Computed values

Task: estimate the DFT-PBEsol result for Ni3AgCuIn intermetallic [P-6m2, #187].
Answer: unit-cell volume (Z = 1) 79.52 Å³ and volume per atom 13.25 Å³

Q: What does r2SCAN+rVV10 give for sodium neodymium holmium telluride (Na4NdHo3Te8) [R-3m, #166]?
A: The volume of the conventional unit cell (hexagonal axes) is 1500 Å³ and the number of formula units Z is 3.